Simulation summary

According to PBEsol+DMFT, the (100) surface of Ni8P (I4/mmm) (10.9 Å film) has a Sommerfeld coefficient γ of 86.328 mJ/(mol K²).
According to DFT (r2SCAN), PuMoB4 (Pbam) has an E_hull of 4 meV per atom, an atomisation energy per atom of 6.17 eV per atom, an electronic DOS g(EF) of 0.42 per eV per atom, an unenhanced Sommerfeld coefficient γ of 6.00 mJ/(mol K²), a crystal density of 9.91 g/cc and a formation energy per atom including spin-orbit coupling of -0.586 eV per atom.
At the DFT (r2SCAN) level, SrAu₁₁Ge (C2/m) shows an E_hull of 36 meV per atom, an atomisation energy per atom of 3.52 eV per atom, an electronic DOS g(EF) of 0.28 per eV per atom, an unenhanced Sommerfeld coefficient γ of 8.5 mJ/(mol K²), a crystal density of 15.35 g/cc and a formation energy per atom including spin-orbit coupling of -0.186 eV per atom.
At the DFT (r2SCAN) level, Fe₂PdPt₃ (Fddd) shows an E_hull of 41 meV per atom, an atomisation energy per atom of 5.33 eV per atom, an electronic DOS g(EF) of 0.53 per eV per atom, an unenhanced Sommerfeld coefficient γ of 7.56 mJ/(mol K²), a crystal density of 15.43 g/cc and a formation energy per atom including spin-orbit coupling of -0.235 eV per atom.
At the PBEsol+DMFT level, ZrV2WN2 (I-4m2) shows a Sommerfeld coefficient γ of 9.288 mJ/(mol K²).
According to r²SCAN+rVV10, Ba₂TaAs₃ (Cmcm) has an E_hull of 0.0 meV per atom, an atomisation energy per atom of 4.77 eV per atom, an electronic DOS g(EF) of 0.31 per eV per atom, an unenhanced Sommerfeld coefficient γ of 4.44 mJ/(mol K²), a crystal density of 6.67 g/cc and a formation energy per atom including spin-orbit coupling of -1.108 eV per atom.
According to PBEsol+DMFT, FeBe3 (P4/mmm) (+1.6% uniaxial strain along [110]) (remark: not the ground state) has a Sommerfeld coefficient γ of 22.716 mJ/(mol K²).
At the PBEsol+DMFT level, CrB3 (R-3m) shows a Sommerfeld coefficient γ of 4.192 mJ/(mol K²).